Compound & Space group & Method & Density [g/cm³] & Energy above competing phases [meV/atom] & Cohesive energy [eV/atom] & experimental value \\
\hline
MgSiO$_{3}$ & Pnma & r2SCAN & 3.89 & 266 & 5.78 & density = 4.096 g/cm³ (perovskite) \\